DFT results

SevenNet-l3i5 (machine-learned potential) gives InAl3O6 in Pm a unit cell volume of 150.8 Å³, a number of formula units Z of 1 and a volume per atom of 15.08 Å³.